compound	symmetry	functional	remark	result
Sr3BN3	P4/mmm	r²SCAN with spin–orbit coupling	The undoped crystal's own electrons and holes change the coefficient by 10 μV/K or more up to 10¹⁸ per cm³ at 900 K, and the second set's often at heavier doping and lower temperature too. Those values hang on the gap, and on giving electrons and holes the same relaxation time. r2SCAN usually makes a gap too narrow. HSE06 gives these bands a gap of 1.30 eV	a-axis Seebeck coefficient αa (undoped, T = 600 K) -9 μV K⁻¹; a-axis Seebeck coefficient αa (undoped, T = 900 K) 10 μV K⁻¹; undoped thermopower at 600 K with ∇T along c -820 μV K⁻¹; undoped thermopower at 900 K with ∇T along c -588 μV K⁻¹
Sr2Pb	Pnma	r²SCAN with spin–orbit coupling	The undoped crystal's own electrons and holes change the coefficient by 10 μV/K or more up to 10¹⁹ per cm³ at 600 K and up to 10²⁰ at 900 K, and the second set's often at heavier doping and lower temperature too. Those values, of which some even have their sign reversed, hang on the gap, and on giving electrons and holes the same relaxation time. r2SCAN usually makes a gap too narrow. HSE06 gives these bands a gap of 0.12 eV	undoped thermopower at 900 K with ∇T along c -313 μV K⁻¹
LaAsP4	P21/m	r²SCAN with spin–orbit coupling	The undoped crystal's own electrons and holes change the coefficient by 10 μV/K or more up to 10¹⁸ per cm³ at 300 K, up to 10¹⁹ at 600 K and up to 10²⁰ at 900 K, and the second set's often at heavier doping and lower temperature too. Those values, of which some even have their sign reversed, hang on the gap, and on giving electrons and holes the same relaxation time. r2SCAN usually makes a gap too narrow. HSE06 gives these bands a gap of 0.63 eV	Seebeck coefficient α without doping (third most conductive axis, T = 600 K) -189 μV K⁻¹; Seebeck coefficient α without doping (third most conductive axis, T = 900 K) -158 μV K⁻¹
RbCu2TaTe4	Ama2	r²SCAN with spin–orbit coupling	The undoped crystal's own electrons and holes change the coefficient by 10 μV/K or more up to 10¹⁸ per cm³ at 900 K, and the second set's often at heavier doping and lower temperature too. Those values hang on the gap, and on giving electrons and holes the same relaxation time. r2SCAN usually makes a gap too narrow. HSE06 gives these bands a gap of 1.70 eV	900 K thermoelectric power (TEP) without doping 368 μV K⁻¹
Sr2Bi2O2S3	C2/m	r²SCAN with spin–orbit coupling	-	Seebeck coefficient α (undoped, direction of maximum σ, T = 900 K) -328 μV K⁻¹; Seebeck coefficient S of the undoped material at 900 K along the axis of second-highest conductivity 781 μV K⁻¹; Seebeck coefficient α without doping (third most conductive axis, T = 900 K) 794 μV K⁻¹
wurtz-stannite Ag2CdSnS4	-	HSE06 with spin–orbit coupling	-	a-axis Seebeck coefficient αa (undoped, T = 900 K) -382 μV K⁻¹; thermoelectric power of the undoped crystal parallel to the b axis at 900 K -718 μV K⁻¹; undoped thermopower at 900 K with ∇T along c -667 μV K⁻¹
BaS3	P21212	r²SCAN with spin–orbit coupling	The undoped crystal's own electrons and holes change the coefficient by 10 μV/K or more up to 10¹⁸ per cm³ at 900 K, and the second set's often at heavier doping and lower temperature too. Those values hang on the gap, and on giving electrons and holes the same relaxation time. r2SCAN usually makes a gap too narrow. HSE06 gives these bands a gap of 1.98 eV	a-axis Seebeck coefficient αa (undoped, T = 900 K) -177 μV K⁻¹; thermoelectric power of the undoped crystal parallel to the b axis at 900 K -625 μV K⁻¹; undoped thermopower at 900 K with ∇T along c -530 μV K⁻¹
HgZnSe2	Pmn21	HSE06 with spin–orbit coupling	-	a-axis Seebeck coefficient αa (undoped, T = 600 K) -297 μV K⁻¹; a-axis Seebeck coefficient αa (undoped, T = 900 K) -229 μV K⁻¹; thermoelectric power of the undoped crystal parallel to the b axis at 600 K -635 μV K⁻¹; thermoelectric power of the undoped crystal parallel to the b axis at 900 K -439 μV K⁻¹; undoped thermopower at 600 K with ∇T along c -625 μV K⁻¹; undoped thermopower at 900 K with ∇T along c -416 μV K⁻¹
LaMgCuP2	P3m1	HSE06 with spin–orbit coupling	-	a-axis Seebeck coefficient αa (undoped, T = 600 K) 33 μV K⁻¹; a-axis Seebeck coefficient αa (undoped, T = 900 K) -18 μV K⁻¹; undoped thermopower at 600 K with ∇T along c 102 μV K⁻¹; undoped thermopower at 900 K with ∇T along c 192 μV K⁻¹
Hg4Te3Se	Pmn21	HSE06 with spin–orbit coupling	-	undoped thermopower at 300 K with ∇T along c -93 μV K⁻¹; undoped thermopower at 600 K with ∇T along c -96 μV K⁻¹; undoped thermopower at 900 K with ∇T along c -88 μV K⁻¹
Y2SnTe4	C2/m	r²SCAN with spin–orbit coupling	The undoped crystal's own electrons and holes change the coefficient by 10 μV/K or more up to 10¹⁸ per cm³ at 600 K and up to 10¹⁹ at 900 K, and the second set's often at heavier doping and lower temperature too. Those values, of which some even have their sign reversed, hang on the gap, and on giving electrons and holes the same relaxation time. r2SCAN usually makes a gap too narrow. HSE06 gives these bands a gap of 0.77 eV	300 K thermoelectric power (TEP) without doping -340 μV K⁻¹; 600 K thermoelectric power (TEP) without doping -195 μV K⁻¹; 900 K thermoelectric power (TEP) without doping -142 μV K⁻¹
lead monosulfide	Pm-3m	HSE06 with spin–orbit coupling	-	300 K thermoelectric power (TEP) without doping 40 μV K⁻¹; 600 K thermoelectric power (TEP) without doping 71 μV K⁻¹; 900 K thermoelectric power (TEP) without doping 84 μV K⁻¹
CuPtPS2	Cmc21	r²SCAN with spin–orbit coupling	The undoped crystal's own electrons and holes change the coefficient by 10 μV/K or more up to 10¹⁹ per cm³ at 300 K, up to 10¹⁹ at 600 K and up to 10²⁰ at 900 K, and the second set's often at heavier doping and lower temperature too. Those values, of which some even have their sign reversed, hang on the gap, and on giving electrons and holes the same relaxation time. r2SCAN usually makes a gap too narrow. HSE06 gives these bands a gap of 0.71 eV	undoped thermopower at 300 K with ∇T along c -184 μV K⁻¹; undoped thermopower at 600 K with ∇T along c -106 μV K⁻¹; undoped thermopower at 900 K with ∇T along c -75 μV K⁻¹
HgIn4As4Se	R3m	r²SCAN with spin–orbit coupling	The undoped crystal's own electrons and holes change the coefficient by 10 μV/K or more up to 10¹⁹ per cm³ at 300 K, up to 10¹⁹ at 600 K and up to 10²⁰ at 900 K, and the second set's often at heavier doping and lower temperature too. Those values, of which some even have their sign reversed, hang on the gap, and on giving electrons and holes the same relaxation time. r2SCAN can close a real gap	600 K thermoelectric power (TEP) without doping -79 μV K⁻¹; 900 K thermoelectric power (TEP) without doping -77 μV K⁻¹
PdGa	P213	HSE06 with spin–orbit coupling	-	300 K thermoelectric power (TEP) without doping 8 μV K⁻¹; 600 K thermoelectric power (TEP) without doping 16 μV K⁻¹; 900 K thermoelectric power (TEP) without doping 23 μV K⁻¹
stannite-type CuZn2GaSe4	-	r²SCAN with spin–orbit coupling	The undoped crystal's own electrons and holes change the coefficient by 10 μV/K or more up to 10¹⁸ per cm³ at 900 K, and the second set's often at heavier doping and lower temperature too. Those values hang on the gap, and on giving electrons and holes the same relaxation time. r2SCAN usually makes a gap too narrow. HSE06 gives these bands a gap of 1.73 eV	a-axis Seebeck coefficient αa (undoped, T = 600 K) -658 μV K⁻¹; a-axis Seebeck coefficient αa (undoped, T = 900 K) -432 μV K⁻¹; undoped thermopower at 600 K with ∇T along c -647 μV K⁻¹; undoped thermopower at 900 K with ∇T along c -434 μV K⁻¹
ZrPdGe	Pnma	HSE06 with spin–orbit coupling	-	undoped thermopower at 300 K with ∇T along c -34 μV K⁻¹; undoped thermopower at 600 K with ∇T along c -31 μV K⁻¹; undoped thermopower at 900 K with ∇T along c -33 μV K⁻¹
AlSiS	R-3m	HSE06 with spin–orbit coupling	-	900 K thermoelectric power (TEP) without doping 79 μV K⁻¹
Ti2TlC MAX phase	-	HSE06 with spin–orbit coupling	-	300 K thermoelectric power (TEP) without doping 9 μV K⁻¹; 600 K thermoelectric power (TEP) without doping 17 μV K⁻¹; 900 K thermoelectric power (TEP) without doping 24 μV K⁻¹
CdInSbSe	R3m	r²SCAN with spin–orbit coupling	The undoped crystal's own electrons and holes change the coefficient by 10 μV/K or more up to 10¹⁸ per cm³ at 300 K, up to 10¹⁹ at 600 K and up to 10²⁰ at 900 K, and the second set's often at heavier doping and lower temperature too. Those values, of which some even have their sign reversed, hang on the gap, and on giving electrons and holes the same relaxation time. r2SCAN usually makes a gap too narrow. HSE06 gives these bands a gap of 0.18 eV	a-axis Seebeck coefficient αa (undoped, T = 300 K) 25 μV K⁻¹; a-axis Seebeck coefficient αa (undoped, T = 600 K) 29 μV K⁻¹; a-axis Seebeck coefficient αa (undoped, T = 900 K) 24 μV K⁻¹; undoped thermopower at 300 K with ∇T along c -139 μV K⁻¹; undoped thermopower at 600 K with ∇T along c -167 μV K⁻¹; undoped thermopower at 900 K with ∇T along c -171 μV K⁻¹
HfZrTiNi3PdAs4	Pm	HSE06 with spin–orbit coupling	-	300 K thermoelectric power (TEP) without doping -5 μV K⁻¹; 600 K thermoelectric power (TEP) without doping -9 μV K⁻¹; 900 K thermoelectric power (TEP) without doping -13 μV K⁻¹
TaFeP	Pnma	HSE06 with spin–orbit coupling	-	undoped thermopower at 300 K with ∇T along c 5 μV K⁻¹; undoped thermopower at 600 K with ∇T along c 9 μV K⁻¹; undoped thermopower at 900 K with ∇T along c 13 μV K⁻¹
terbium oxide telluride	I4/mmm	HSE06	-	a-axis Seebeck coefficient αa (undoped, T = 900 K) 588 μV K⁻¹; undoped thermopower at 900 K with ∇T along c 1073 μV K⁻¹
Y3Rh9Sn3Si2	P-62m	r²SCAN with spin–orbit coupling	The undoped crystal's own electrons and holes change the coefficient by 10 μV/K or more up to 10²¹ per cm³ at 300 K, up to 10²¹ at 600 K and up to 10²¹ at 900 K, and the second set's often at heavier doping and lower temperature too. Those values, of which some even have their sign reversed, hang on the overlap, and on giving electrons and holes the same relaxation time. HSE06 gives these bands no gap	a-axis Seebeck coefficient αa (undoped, T = 300 K) -10 μV K⁻¹; a-axis Seebeck coefficient αa (undoped, T = 600 K) -17 μV K⁻¹; a-axis Seebeck coefficient αa (undoped, T = 900 K) -12 μV K⁻¹; undoped thermopower at 300 K with ∇T along c -6 μV K⁻¹; undoped thermopower at 600 K with ∇T along c -9 μV K⁻¹; undoped thermopower at 900 K with ∇T along c -12 μV K⁻¹
stibnite diantimony trisulfide	-	r²SCAN with spin–orbit coupling	-	a-axis Seebeck coefficient αa (undoped, T = 900 K) 195 μV K⁻¹; thermoelectric power of the undoped crystal parallel to the b axis at 900 K -582 μV K⁻¹
WMoSe4	P-6m2	r²SCAN with spin–orbit coupling	The undoped crystal's own electrons and holes change the coefficient by 10 μV/K or more up to 10¹⁸ per cm³ at 900 K, and the second set's often at heavier doping and lower temperature too. Those values hang on the gap, and on giving electrons and holes the same relaxation time. r2SCAN usually makes a gap too narrow. HSE06 gives these bands a gap of 1.27 eV	600 K thermoelectric power (TEP) without doping -90 μV K⁻¹; 900 K thermoelectric power (TEP) without doping -34 μV K⁻¹
ScNbCo2Bi2	Pmn21	HSE06 with spin–orbit coupling	-	600 K thermoelectric power (TEP) without doping 73 μV K⁻¹
Cu3AuS2	P1	r²SCAN with spin–orbit coupling	The undoped crystal's own electrons and holes change the coefficient by 10 μV/K or more up to 10¹⁸ per cm³ at 600 K and up to 10¹⁹ at 900 K, and the second set's often at heavier doping and lower temperature too. Those values, of which some even have their sign reversed, hang on the gap, and on giving electrons and holes the same relaxation time. r2SCAN usually makes a gap too narrow. HSE06 gives these bands a gap of 1.12 eV	300 K thermoelectric power (TEP) without doping -128 μV K⁻¹; 600 K thermoelectric power (TEP) without doping -122 μV K⁻¹; 900 K thermoelectric power (TEP) without doping -133 μV K⁻¹
GeSb2Se4	R3m	HSE06 with spin–orbit coupling	-	300 K thermoelectric power (TEP) without doping 30 μV K⁻¹; 600 K thermoelectric power (TEP) without doping 32 μV K⁻¹; 900 K thermoelectric power (TEP) without doping 2 μV K⁻¹
LaAuO	P4/nmm	HSE06 with spin–orbit coupling	-	a-axis Seebeck coefficient αa (undoped, T = 300 K) -658 μV K⁻¹; a-axis Seebeck coefficient αa (undoped, T = 600 K) -377 μV K⁻¹; a-axis Seebeck coefficient αa (undoped, T = 900 K) -254 μV K⁻¹; undoped thermopower at 300 K with ∇T along c 724 μV K⁻¹; undoped thermopower at 600 K with ∇T along c 452 μV K⁻¹; undoped thermopower at 900 K with ∇T along c 363 μV K⁻¹
zirconium pentatelluride	Cmcm	r²SCAN with spin–orbit coupling	The undoped crystal's own electrons and holes change the coefficient by 10 μV/K or more up to 10¹⁹ per cm³ at 300 K, up to 10²⁰ at 600 K and up to 10²⁰ at 900 K, and the second set's often at heavier doping and lower temperature too. Those values, of which some even have their sign reversed, hang on the gap, and on giving electrons and holes the same relaxation time. r2SCAN usually makes a gap too narrow. HSE06 gives these bands a gap of 0.07 eV	a-axis Seebeck coefficient αa (undoped, T = 300 K) -55 μV K⁻¹; a-axis Seebeck coefficient αa (undoped, T = 600 K) -25 μV K⁻¹; thermoelectric power of the undoped crystal parallel to the b axis at 600 K -215 μV K⁻¹; thermoelectric power of the undoped crystal parallel to the b axis at 900 K -197 μV K⁻¹
chalcopyrite Ga2SbAs	-	r²SCAN with spin–orbit coupling	The undoped crystal's own electrons and holes change the coefficient by 10 μV/K or more up to 10¹⁸ per cm³ at 900 K, and the second set's often at heavier doping and lower temperature too. Those values hang on the gap, and on giving electrons and holes the same relaxation time. r2SCAN usually makes a gap too narrow. HSE06 gives these bands a gap of 0.97 eV	300 K thermoelectric power (TEP) without doping -740 μV K⁻¹; 600 K thermoelectric power (TEP) without doping -373 μV K⁻¹; 900 K thermoelectric power (TEP) without doping -280 μV K⁻¹